Zr₂NaAsTe₂ (R-3m), (0001) face, a half-occupied layer of Na termination above Te / r2SCAN+rVV10 / Na surface-atom displacement along the outward normal, referenced to the slab center: -0.33 angstrom
SnZnPAs (R3m) / PBEsol / ΔHf: -0.1 eV/atom
CoSbS (Pbca), temperature: 900, bands: hse06, carriers: electrons, doping: 19 / strained cells' levels (r2SCAN, without spin-orbit coupling) / electron DP constant: 2.2 eV
NpAg₂Na₂S₄ (C2/m) / r²SCAN / principal EFG component Vzz at the Na site: 0.91 ×10²¹ V/m² / (Vxx − Vyy)/Vzz at the Na site: 0.15 / absolute value of eQV_zz/h at the sodium nucleus: 2.30 MHz / highest ν_NQR(Na): 1.15 MHz / principal EFG component Vzz at the Ag site: -3.56 ×10²¹ V/m² / (Vxx − Vyy)/Vzz at the Ag site: 0.43
Co5Al (Cmmm) / r²SCAN / K0: 187 GPa
Be₄OsSi (F-43m) / r²SCAN / L*: 72 / CIE a*: 5 / b* value: -1 / chroma (C*ab): 5
CuNi₂Zr (I4/mmm), constrained to the ZrPd₂Cu lattice / MS2 / theoretical Eg: 0.0 eV
Al₅InSr₅ (P-6m2) / r²SCAN / density of states at the Fermi level: 0.58 per eV per atom
RhFe₈Nb₃ (P3m1) / r²SCAN / average QTAIM atomic volume of Nb: 14.4 Å3 / average QTAIM atomic volume of Fe: 12.4 Å3 / average QTAIM atomic volume of Rh: 17.7 Å3
MoCs₂IO₄F₅ (Cmc2₁) / r²SCAN / ΔHf: -2.2 eV/atom
Sc10Si3As3 (P-62m) / r²SCAN / interstitial electron count per f.u.: 0.37
InAu₂Sr (R-3m) / r²SCAN / average QTAIM charge of Sr: 1.46 e / average QTAIM charge of Au: -0.96 e / average QTAIM charge of In: 0.47 e
GaInMg₃ (P2₁/m) / r²SCAN / hyperbolic bandwidth: 0.00 eV / average interband ε₂ between 800 and 2500 nm: 74
NbCoSi (P-62m) / MACE-MPA-0 (machine-learned potential) / ΔHf: -0.7 eV/atom
yttrium disilicide (103) (I4₁/amd) deposited on manganese telluride (10-12) (P6₃/mmc) / r2SCAN+rVV10 (remark: this method failed a lab check: work of separation) / work of interfacial separation: 1.16 J/m^2
La2Rh4Sn3Bi (P-4m2) / r²SCAN / unscreened plasma energy of the conduction electrons: 3.61 eV / minimum unscreened ħω_p over polarizations: 2.09 eV / lowest plasmon energy: 13.75 eV / plasmonic figure of merit −ε′/ε″ at 633 nm: 0.02 / solar energy absorption of an opaque layer: 44 % / luminous transmittance T_lum for a 10 nm thin film: 34 %